Computed values

Task: estimate the PBEsol+SOC result for orthorhombic BaCu$_{3}$O$_{4}$ (Cmmm, #65) (ε_[001] = +4.5%, uniaxial).
Answer: magnetic moment 0.1 μB per atom

Q: What does r²SCAN give for TbAg4Cd (F-43m) (remark: 4f moments left out)?
A: The magnetic moment is 0.0 μB per atom.

Q: What does r²SCAN+U give for monoclinic ZrVO$_{4}$ (P2/c, #13)?
A: The magnetic moment is 0.0 μB per atom.

Task: estimate the r²SCAN result for FePtNi3 (Cmcm).
Answer: magnetic moment 1.1 μB per atom